crystal & symmetry & system & theory & remark & result & experimental value \\
\hline
AgGaSiSe4 & I-4 & - & r²SCAN+rVV10 & - & vibrational free energy (50 K) 31 meV/atom; vibrational free energy (100 K) 26 meV/atom; vibrational free energy (200 K) 4 meV/atom; vibrational free energy (298 K) -28 meV/atom; vibrational free energy (600 K) -170 meV/atom; vibrational free energy (1000 K) -417 meV/atom & - \\
Ti3NbAl2N2 & P3m1 & - & r²SCAN & - & shear modulus 122 GPa; Young's modulus 297 GPa; Poisson ratio 0.22; density 4.96 g/cm³; hydrostatic bulk modulus 176 GPa; universal anisotropy index 0.07 & - \\
CaLaAgTe3 & P21/m & - & r²SCAN+rVV10 & - & rms displacement along one axis at 0 K (Ag) 0.048 Å; rms displacement along one axis at 0 K (Ca) 0.054 Å; rms displacement along one axis at 0 K (La) 0.039 Å; rms displacement along one axis at 0 K (Te) 0.040 Å & - \\
As2TeSe6 & C2/m & - & r²SCAN+rVV10 & - & elastic constant (C44) 13.5 GPa; elastic constant (C55) 22.7 GPa; elastic constant (C66) 23.6 GPa; elastic constant (C15) 8.5 GPa; elastic constant (C25) 9.4 GPa; elastic constant (C35) 17.7 GPa & - \\
tetragonal perovskite SZO & - & - & r²SCAN & - & density 5.41 g/cm³ & density = 5.3 g/cm³ (tetragonal perovskite, 1173 K, theoretical density) \\
amorphous Ta50Ti50 oxide & - & - & r²SCAN+rVV10 & a learned potential made the glass & mean Born charge (O) -2.60 e; mean Born charge (Ta) 6.50 e; mean Born charge (Ti) 5.14 e & - \\
C10H10Ag3N3O12S2 & Pc & - & r²SCAN+rVV10 & - & elastic constant (C46) 0.4 GPa & - \\
AgIn2AsS2 & I-4m2 & vacant silver site & r²SCAN+rVV10 with HSE06 band edges & - & transition level above valence band (0/-1) 0.06 eV; transition level below conduction band (0/-1) 0.74 eV & - \\
Ca6GaAl2 & Immm & - & r²SCAN & - & nearest neighbours (Al–Al) 2.60 Å; nearest neighbours (Ca–Al) 3.17 Å; nearest neighbours (Ca–Ga) 3.26 Å & - \\
hexagonal BN(0001) with a Ni2Si(101) overlayer & - & - & r²SCAN+rVV10 with HSE06 band edges & this method failed a lab check: a barrier's change between two metals on one substrate & electron barrier 2.53 eV; hole barrier 2.99 eV & - \\
calcium magnesium boride (CaMgB8) & Pmn21 & - & vdW-DF2 & - & volume 9.6 Å³ per atom & - \\
lead manganese bromide (PbMn5Br12) & C2/m & - & r²SCAN+U+rVV10 shifted to the HSE06 gap & - & onset of direct absorption at 1 per μm 4.52 eV; theoretical onset above band gap 0.47 eV; onset of direct absorption at 10 per μm 5.00 eV; direct absorption at 589 nm 0.00 per μm; efficiency of an ideal solar cell 0.5 μm thick by direct absorption 0.0 % & - \\
intermetallic SrCu2Bi2 & P21/m & - & r²SCAN+rVV10 & - & absorption of a small sphere in water (400 to 700 nm) 14 μm²/μm³; absorption of a small sphere in water (700 to 1350 nm) 7.8 μm²/μm³ & - \\
gallium tin oxide (Ga4SnO7) & Pmn21 & - & HSE & - & theoretical least direct gap 4.21 eV; density 4.72 g/cm³; energy above competing phases 70 meV/atom & - \\
rubidium strontium tin telluride (Rb2SrSn2Te4) & C2/m & - & HSE & - & theoretical band gap 1.08 eV & - \\
palladium sesquioxide & Cmmm & - & r²SCAN & - & formation energy -0.51 eV per atom & - \\
YbPo & Fm-3m & - & r²SCAN & - & free path beyond which half of the heat is carried at 300 K by the Boltzmann equation in r2SCAN 30.1 nm; share of the heat-carrying phonons' scattering that is by four-phonon collisions at 300 K by the Boltzmann equation in r2SCAN 22.5 %; rise in the lattice thermal conductivity in r2SCAN at 300 K with one isotope of each element 0.48 % & - \\
yttrium niobium iron silicide (Y2NbFeSi2) & P-4m2 & - & r²SCAN & - & field gradient Vzz (Y) -1.59 ×10²¹ V/m²; field gradient's asymmetry (Y) 0.48; field gradient Vzz (Nb) -2.17 ×10²¹ V/m²; field gradient's asymmetry (Nb) 0.00; quadrupole coupling size (Nb) 16.8 MHz; highest NQR line (Nb) 2.80 MHz & - \\
intermetallic Gd2Pd2Cd & P4/mbm & - & r²SCAN & - & field gradient Vzz (Gd) 6.08 ×10²¹ V/m²; field gradient's asymmetry (Gd) 0.03; quadrupole coupling size (Gd) 187 MHz; highest NQR line (Gd) 93.3 MHz; field gradient Vzz (Pd) 9.29 ×10²¹ V/m²; field gradient's asymmetry (Pd) 0.54 & - \\
cesium thallium bromide (Cs2TlBr5) & Pnma & - & r²SCAN+rVV10 & - & electron mass (along b) 0.28 m_e; electron mass (along c) 0.85 m_e; electron mass (along a) 1.2 m_e & - \\
tantalum niobium carbide (Ta2Nb2C3) & C2/m & - & r²SCAN & - & interband ε2 (3 eV) 17; interband ε2 (5 eV) 11 & - \\
intermetallic LaMgGa4 & P6/mmm & - & r²SCAN+rVV10 & - & bulk modulus 71 GPa & - \\
intermetallic TiTc & Pm-3m & - & r²SCAN & - & bulk modulus 217 GPa & - \\
Zr6ON & R-3 & - & r²SCAN & - & superconducting gap 0.017 meV; London penetration depth 90 nm; coherence length 2700 nm; Sommerfeld coefficient with phonon enhancement 14 mJ/(K² mol of formula units); states of both spins at Fermi level 0.54 per eV per atom; plasma energy 2.5 eV & - \\
rubidium nickel fluoride (Rb4Ni3F10) & I4/mmm & - & HSE & - & sizes of the largest moments within atomic spheres (Ni) 1.76 μB & - \\
ZnBeTe2 & P-4m2 & - & HSE06 with spin-orbit coupling & - & band gap with spin-orbit coupling in HSE06 2.15 eV; split-off energy of the valence edge in HSE06 0.987 eV; spin splitting at the valence edge in HSE06 0.000 meV; linear coefficient of the valence edge's spin splitting in HSE06 0.03 eV Å; share of Rashba's pattern in the valence edge's spins in HSE06 0.00 %; spin splitting at the conduction edge in HSE06 0.000 meV & - \\
scandium indium sulfide (Sc3InS6) & R3 & chromium at the scandium position, site at 0 0 0.2, multiplicity 3, Wyckoff letter a & r²SCAN with HSE06 band edges & - & zero phonon line (hole capture at charge -1) 2.11 eV; relaxation energy (hole capture at charge -1) 0.35 eV; mean phonon energy (hole capture at charge -1) 34 meV; lower bound on the Huang Rhys factor (hole capture at charge -1) 10.1; classical barrier to nonradiative capture (hole capture at charge -1) 2.26 eV; emission peak if radiative (hole capture at charge -1) 1.76 eV & - \\
bismuth manganese selenide (Bi3MnSe6) & P21/m & - & HSE & - & theoretical band gap 0.00 eV & - \\
Mg2InPN4 & Pmn21 & - & r²SCAN & signs depend on the cell's orientation & second-harmonic coefficient (d31) 3.30 pm/V; second-harmonic coefficient (d33) -2.83 pm/V; second-harmonic coefficient (d32) 0.75 pm/V & - \\
intermetallic SrAu2 & Imma & - & r²SCAN & - & colour CIELAB (L*) 75; colour CIELAB (a*) -7; colour CIELAB (b*) 1; colour CIELAB (C*) 7 & - \\
magnesium beryllium telluride (MgBe2Te3) & Cc & p-type transport & r²SCAN + SOC & - & highest power factor over relaxation time (300 K) 6.2 ×10¹⁰ W/(m K² s); highest power factor over relaxation time (600 K) 18 ×10¹⁰ W/(m K² s); highest power factor over relaxation time (900 K) 32 ×10¹⁰ W/(m K² s) & - \\
In0.375Al0.625As0.375P0.625/AlP0.5As0.5 on In0.375Al0.625As0.375P0.625(110) & - & - & HSE06 + SOC & - & electron barrier from the first layer into the second -0.185 eV; hole barrier from the first layer into the second 0.0735 eV; theoretical first layer's gap 2.06 eV; theoretical second layer's gap 1.95 eV & - \\